Computed values

## MgO (P42/mnm), -0.5% uniaxial strain along [110]
DD-r2SCANH results
calculated VBM–CBM gap: 7.0 eV
experimental value: unstrained MgO (Fm-3m): band gap = 8.0 eV (probably optical gap)

## CHN5O2 (No. 4)
HSE06 results
calculated VBM–CBM gap: 4.9 eV

## FeAl5 (No. 189)
PBEsol+SOC results
calculated VBM–CBM gap: 0.0 eV

## 3R-molybdenum ditelluride (No. 160)
GW (G₀W₀@r2SCAN) results
calculated VBM–CBM gap: 1.1 eV
experimental value: MoTe2 (2H, P63/mmc): band gap = 1.0 eV (indirect, bulk)